Calculated properties

Q: What does LDA give for MgZnCuInS4 (#82)?
A: The cell volume V is 326.4 Å³, the number of formula units Z is 2 and the volume per atom is 20.40 Å³.

Task: estimate the revTPSS result for Sr2HgGe (#221).
Answer: cell volume V (16 atoms) 470.7 Å³

Q: What does r²SCAN give for Ba2ZnAuScO3 (#129)?
A: The cell volume V is 302.2 Å³ and the number of atoms in the cell is 16.

Q: What does MACE-MPA-0 (machine-learned potential) give for V4WRu (#65)?
A: The unit-cell volume (12 atoms) is 168.6 Å³.

Q: What does r²SCAN give for Ag2CdGeS4 (#33)?
A: The volume of the conventional unit cell is 737.9 Å³ and the number of formula units Z is 4.

Q: What does r2SCAN+U+rVV10 give for NiH2P2O6·6H2O (#14)?
A: The volume of the conventional unit cell is 503.4 Å³, the number of formula units Z is 2 and the volume per atom is 8.680 Å³.

Q: What does r2SCAN+U give for NbV(BO3)2 (#2)?
A: The cell volume is 98.70 Å³ and the number of formula units Z is 1.

Q: What does LDA give for SnIn2 (#225)?
A: The volume of the conventional unit cell is 348.7 Å³ and the number of atoms in the cell is 12.

Task: estimate the BEEF-vdW result for Ga2SiO (I-42d).
Answer: unit cell volume 281.0 Å³ and number of atoms in the cell 16

Task: estimate the r²SCAN result for B2NP (#26).
Answer: cell volume (Z = 2) 69.43 Å³

Task: estimate the HSE06 result for Fe7Pd (#166).
Answer: volume of the unit cell (hexagonal axes) 308.0 Å³, number of formula units Z 3 and volume per atom 12.83 Å³

Task: estimate the r2SCAN+D3(BJ)-ATM result for InGaS3 (#36).
Answer: unit cell volume (20 atoms) 448.3 Å³